First-principles data

compound  symmetry  system  method  result
Sc4Pd3AuHg4  No. 99  spin-orbit: if heavy  Eliashberg theory (on r2SCAN's linear response, with PBEsol's spin-orbit correction)  superconducting temperature by isotropic Eliashberg theory in r2SCAN, with any correction for spin-orbit coupling 0.0 K; superconducting temperature by anisotropic Eliashberg theory in r2SCAN, with any correction for spin-orbit coupling 0.0 K; electron-phonon coupling λ in r2SCAN, with any correction for spin-orbit coupling 0.25; logarithmic mean energy of the phonons that couple in r2SCAN, with any correction for spin-orbit coupling 11.1 meV; Sommerfeld coefficient γ in r2SCAN, with any correction for spin-orbit coupling 11.04 mJ/(mol K²); product of λ and the phonons' mean square energy 58 meV²
Nb2MoPb5Te2  No. 123  spin-orbit: if heavy  Eliashberg theory (on r2SCAN's linear response, with PBEsol's spin-orbit correction)  superconducting temperature by isotropic Eliashberg theory in r2SCAN, with any correction for spin-orbit coupling 6.3 K; superconducting temperature by anisotropic Eliashberg theory in r2SCAN, with any correction for spin-orbit coupling 7.0 K; electron-phonon coupling λ 1.63; logarithmic mean energy of the phonons that couple in r2SCAN, with any correction for spin-orbit coupling 4.6 meV; Sommerfeld coefficient γ in r2SCAN, with any correction for spin-orbit coupling 31.57 mJ/(mol K²); London penetration depth without defects in r2SCAN, with any correction for spin-orbit coupling 74 nm